Simulation summary

According to DFT-r2SCAN, CdHg4S5 [I-4m2] has a volume of the unit cell of 518.2 Å³ and a number of formula units Z of 2. At the DFT-HSE06 level, Ta3Ru4Cu [Pmmm] shows a volume of the unit cell of 119.7 Å³ and a number of atoms in the cell of 8. At the r2SCAN+rVV10 level, C18H18Cl2N2 [P2_1/c] shows a volume of the unit cell (Z = 2) of 782.4 Å³. According to vdW-DF-cx, ZrTa3S8 [Pmma] has a volume of the unit cell (Z = 2) of 463.9 Å³. At the DFT-r2SCAN level, Ba(H2O2)2(O2) [C2/c] shows a volume of the unit cell (Z = 4) of 417.1 Å³. According to DFT-r2SCAN, K4MgCl6 [R-3c] has a volume of the unit cell (hexagonal axes) of 1843 Å³, a number of formula units Z of 6 and a volume per atom of 27.93 Å³. At the r2SCAN+rVV10 level, orthorhombic La(CO3)(OH) [P2_12_12_1] shows a volume of the unit cell (28 atoms) of 315.0 Å³ and a volume per atom of 11.25 Å³. At the DFT-r2SCAN level, RbCr2MoO8 [P3m1] shows a volume of the unit cell of 199.2 Å³ and a number of formula units Z of 1. At the DFT-r2SCAN level, InTe [Fm-3m] shows a volume of the unit cell of 241.9 Å³, a number of atoms in the cell of 8 and a volume per atom of 30.24 Å³. According to EAM (force field), D023 ZrAl3 [I4/mmm] has a volume of the unit cell (Z = 4) of 295.6 Å³. According to r2SCAN+U+rVV10, Mn13(As6O12)2(OH)14 [P-1] has a volume of the unit cell (77 atoms) of 1073 Å³ and a volume per atom of 13.94 Å³. According to DFT-PBEsol, Ba3Nb2TiO9 [P-3m1] has a volume of the unit cell (15 atoms) of 197.8 Å³ and a volume per atom of 13.19 Å³. According to MACE-MPA-0 (machine-learned potential), Li3AgBi4Zr2O8Se4 [C222] has a volume of the unit cell (Z = 2) of 704.2 Å³ and a volume per atom of 16.00 Å³. At the r2SCAN+rVV10 level, CdSnSeTe [P6_3mc] shows a volume of the unit cell (Z = 2) of 265.3 Å³ and a volume per atom of 33.17 Å³. According to r2SCANh, Ga2Al4O9 [P-3c1] has a volume of the unit cell (Z = 2) of 264.0 Å³. According to DFT-PBEsol, Lu2Co3NiSi4 [I2_12_12_1] has a volume of the unit cell (40 atoms) of 552.2 Å³.